DFT results

CoAs2 [Pnnm]
functional: DFT-r2SCAN
shear modulus: 101 GPa
elastic modulus: 244 GPa
Poisson's ratio σ: 0.21
density: 7.53 g/cm³
bulk modulus: 137 GPa
universal anisotropy index (5G_V/G$_R$ + K$_V$/K$_R$ − 6): 1.0
observed: density 7.2 g/cm³ (orthorhombic)

ordered Hg$_{0.5}$Cd$_{0.5}$AsP [Pc]
functional: r²SCAN+rVV10
shear modulus: 26 GPa
elastic modulus: 67 GPa